Compound	Space group	Functional	Mean plasma frequency [eV]
BaK<sub>3</sub>Nb<sub>4</sub>O<sub>12</sub>	Im-3m, #229	r²SCAN, from the Fermi surface	2.87
LiY2O3	Immm	r²SCAN, from the Fermi surface	3.59
MoRu3	P-6m2	r²SCAN, from the Fermi surface	7.03
Ti3V2Sn3	P63/mcm	r²SCAN, from the Fermi surface	1.64
Si<sub>3</sub>Zr<sub>5</sub>	I4/mcm, #140	r²SCAN, from the Fermi surface	2.65
SrPtIn4	Cmcm	r²SCAN, from the Fermi surface	4.81
InRh<sub>3</sub>Sc<sub>2</sub>	P-3m1, #164	r²SCAN, from the Fermi surface	2.13
Hf9Mo4B	P63/mmc	r²SCAN+rVV10, from the Fermi surface	1.94